Computed values

Within r²SCAN with spin-orbit coupling, self-consistent, tetragonal Mn₄N₃ (P4/mmm, tetragonal) is found to have a K (self-consistent r2SCAN+SOC) of -1.30 MJ/m³ and a self-consistent r2SCAN magnetic anisotropy energy per magnetic atom of -0.144 meV.